Calculated properties

FeRh2Sn (space group I4/mmm)
functional: PBEsol
E_f: -0.29 eV/atom

ZnLi2GeTe4 (space group I-4, No. 82)
functional: r²SCAN+rVV10
remark: doubtful: it includes the strain energy of another functional's geometry
E_f: -0.60 eV/atom

WP (tungsten monophosphide) (space group I4_1md, No. 109)
functional: PBEsol
E_f: -0.46 eV/atom

GaCsAsH (space group P3m1, No. 156)
functional: r²SCAN+rVV10
E_f: -0.49 eV/atom

CaSeO3·6H2O (space group R3)
functional: r²SCAN+rVV10
E_f: -1.28 eV/atom

RbLaIn2Cl6 (rubidium lanthanum indium chloride) (space group R3, No. 146)
functional: r²SCAN+rVV10
E_f: -1.94 eV/atom

HfZr3Sn2N2 (space group P3m1)
functional: PBEsol
E_f: -1.25 eV/atom

intermetallic TaNbRuCu (space group P2/m, No. 10)
functional: HSE06
E_f: -0.12 eV/atom

RbInSb (rubidium indium antimonide) (space group P-3m1, No. 164)
functional: r²SCAN+rVV10
E_f: -0.32 eV/atom

intermetallic Mg3Ag3Au2 (space group Pmmm, No. 47)
functional: r2SCAN
E_f: -0.33 eV/atom

Rb2OsCl4Br2 (space group I4/mmm)
functional: r2SCAN
E_f: -1.35 eV/atom

intermetallic Zr3PdZn8 (space group R3m, No. 160)
functional: r2SCAN
E_f: -0.37 eV/atom

YGa11Al4P16 (yttrium gallium aluminum phosphide) (space group I-42m, No. 121), NM calculation
functional: r²SCANh
E_f: -0.61 eV/atom

Ti2GeO6 (space group Pnnm)
functional: r2SCAN
E_f: -2.82 eV/atom

intermetallic Y2Pt5Cu2Ga (space group P4/mbm, No. 127)
functional: r2SCAN
E_f: -0.87 eV/atom

HfNiSi (space group Pnma)
functional: r2SCAN
E_f: -0.91 eV/atom

TiOCl (titanium(III) oxide chloride) (space group Pmmn, No. 59)
functional: RPBE
remark: it relaxed far from the starting structure
E_f: -2.20 eV/atom
experimental value: formation enthalpy -761.5 kJ/mol (FeOCl type, 298 K)

NaLiReBr6 (sodium lithium rhenium bromide) (space group P-31c, No. 163)
functional: r²SCAN+rVV10
E_f: -1.01 eV/atom

intermetallic La5PtGa2 (space group Pbam, No. 55)
functional: r2SCAN
E_f: -0.68 eV/atom

intermetallic ScIrGa2 (space group Cmcm, No. 63)
functional: r2SCAN
E_f: -0.80 eV/atom

ordered Ge0.25Sn0.75Te0.75Se0.25 (space group Amm2, No. 38)
functional: HSE06
E_f: -0.23 eV/atom

BaNiGe3 (space group I4mm)
functional: r2SCAN
E_f: -0.44 eV/atom

intermetallic YScAl4 (space group F-43m, No. 216)
functional: PET-OMat-S (machine-learned potential)
E_f: -0.51 eV/atom

Tl2HgS4 (thallium mercury sulfide) (space group I-42m, No. 121)
functional: r2SCAN
E_f: -0.19 eV/atom